Calculations on a Zr3Mg electrode on a-SiO2 with r2SCAN with HSE06 band edges (remark: a learned potential made the glass; doubtful) yield a hole injection barrier of 5.835 eV.
Calculations on SiC:H glass (12 at.% Si, 57 at.% C and 31 at.% H, density 1.929 g/cm³) with r2SCAN+rVV10 (remark: a learned potential made the glass) yield a tensile modulus of 112.826 GPa, a mean coordination number (MCN) of 3.428, an average distance between bonded atoms of 1.635 Å, a formation energy E_f of 0.214 eV atom⁻¹ and a P of 2.130 GPa.
Calculations on Fe3Ni3Pd2 (Cmmm) with WC yield a net magnetization of 1.40 Bohr magnetons per atom.
Calculations on Au2Ca2Pb (P4/mbm) with DFT-r2SCAN yield a mean Ca Bader volume of 13.9 Å3, a mean Au Bader volume of 30.9 Å3 and a mean Pb Bader volume of 35.0 Å3.
With mTASK, we obtain for the MgNbTi2(110) surface (P4/mmm) (11.7-Å-thick slab) a calculated bandgap of 0.00 eV.
Calculations on Cs2HgSiF6 (Fm-3m) with DFT-r2SCAN yield a m*_DOS (electrons) of 3.6 m0, an effective conduction band density of states (300 K) of 1.7e+20 cm⁻³, a gap to the next-higher conduction band of 0.46 eV, a hole effective mass m_h* of 6.9 m0, a hole density-of-states effective mass of 15 m0 and a valence-band effective DOS at 300 K of 1.5e+21 cm⁻³.
With DFT (LDA), we obtain for GeHf2N4O2Zr (P4mm) (superlattice, 1/1 stacking) a density of states within about 0.4 eV of the Fermi energy of 0.065 states/eV per atom.
With DFT-r2SCAN, we obtain for Zn2P3Cl (C2/c) a Cl quadrupolar coupling constant C_Q (absolute value) of 16.7 MHz and a highest nuclear quadrupole resonance frequency of chlorine of 8.42 MHz.
Calculations on the TiAl(101)/sinoite-structured Si2N2O(110) interface with r2SCAN+rVV10 (remark: this method failed its lab check) yield a work of separation of 2.32 J m-2, an adhesion energy W_ad (capped at twice the metal's surface energy) of 2.32 J m-2 and a contact angle of 82 °.
Calculations on GaO6TeY (P-31c) (600 K) with DFT-r2SCAN yield a 3rd-order/2nd-order force ratio in percent for thermal displacements with classical statistics of 18, a percent 4-phonon contribution to τ⁻¹ of heat-carrying phonons of 5 and a tunnelling contribution as a percentage of thermal conductivity of 10.
With DFT-r2SCAN, we obtain for Ir3Si4Sr2Zn (P-4m2) a bulk resistivity times mean free path along the axis where the product is largest of 30.3 ×10⁻¹⁶ Ω m².
Calculations on Pb3S4Se2Sn3 (P3m1) with DFT (LDA) yield a formation energy from the elements of -0.52 eV atom⁻¹.
Calculations on MnO6Ra2U (Fm-3m) with r2SCAN+U yield a net magnetization of 0.50 Bohr magnetons per atom.
Calculations on holes in TiRuIrIn (F-43m) with r2SCAN+SOC (remark: The undoped crystal's own electrons and holes change the coefficient by 10 μV/K or more up to 10²⁰ per cm³ at 300 K, up to 10²⁰ at 600 K and up to 10²⁰ at 900 K, and the second set's often at heavier doping and lower temperature too. Those values, of which some even have their sign reversed, hang on the overlap, and on giving electrons and holes the same relaxation time. HSE06 gives these bands a gap of 0.26 eV) yield a thermopower at 600 K for a doping level of 1e+18 cm⁻³ of -9 uV/K, a thermopower at 600 K for a doping level of 1e+19 cm⁻³ of -6 uV/K, a thermopower at 600 K for a doping level of 1e+20 cm⁻³ of 19 uV/K and a thermopower at 600 K for a doping level of 1e+21 cm⁻³ of 37 uV/K.
Calculations on Rb4B9S9 (P-1) with r2SCAN shifted to the HSE06 gap yield a 589 nm refractive index along an indicatrix axis inclined at 5° to a of 1.98, an index of refraction at 38° to the b-axis for a wavelength of 589 nm of 1.99 and a principal index of refraction at λ = 589 nm with vibration direction 40° from c of 2.01.
Calculations on Cs2CaYbAs2 (P-4m2) with r2SCAN+rVV10 yield a ħω_p of 0.45 eV, a v_F,rms of 1.43 ×10⁵ m/s, a product of resistivity and mean free path of 658 ×10⁻¹⁶ Ω m², a lowest plasma frequency ω_p of 0.33 eV, a maximum plasma frequency of 0.50 eV and a ρλ product along the best axis of 549 ×10⁻¹⁶ Ω m².
Calculations on Ag2AlBO4 (I-4) with DFT-r2SCAN yield an energy above the hull (EAH) of 71 meV/atom, an E_coh per atom of 5.22 eV atom⁻¹ and a crystallographic density D_x of 6.07 g/cm3.
With r2SCAN+U, we obtain for tetragonal cerium(III) vanadate (I4_1/amd) an elastic stiffness c33 of 290 GPa, an elastic stiffness c44 of 38.2 GPa and an elastic stiffness c66 of 7.5 GPa.
Calculations on Al2BrISe2 (Cm) with r2SCAN+rVV10 yield a m*_DOS (electrons) of 1.8 m0, an effective conduction band density of states (300 K) of 6e+19 cm⁻³, a gap to the next-higher conduction band of 0.52 eV, a hole effective mass m_h* of 0.85 m0, a hole density-of-states effective mass of 3.2 m0 and a valence-band effective DOS at 300 K of 1.4e+20 cm⁻³.
With DFT-r2SCAN, we obtain for Al5InLa2 (Amm2) a density of states at the Fermi energy of 0.33 per eV per atom.
With DFT-r2SCAN, we obtain for Ir2RhSc4 (R-3m) a λ_ep of 0.28, a percentage of the electron-phonon coupling constant λ from the three lowest branches of 31 %, a superconducting transition temperature of 0.00 K, a superconducting Tc from anisotropic theory of 0.00 K, an electronic heat capacity coefficient renormalised by electron-phonon coupling of 12 mJ/(K² mol of formula units) and a DOS at E_F summed over both spin channels of 0.59 per eV per atom.
With DFT-r2SCAN, we obtain for B2NbNi4 (Cmmm) a B_0 of 260 GPa.
Calculations on BaN3V (Cmcm) (under an applied pressure of 4 GPa) with DFT-PBEsol yield a density of states within about 0.2 eV of the Fermi energy of 0.236 states/eV per atom.
With r2SCAN with HSE06 band edges, we obtain for interstitial Zn in ZnSb2O6 (P42/mnm) (in the growth that favours it most) (remark: further charges may be stable) a formation energy at the VBM for charge state +2 of -3.22 eV and a formation energy at the VBM for charge state 0 of 2.18 eV.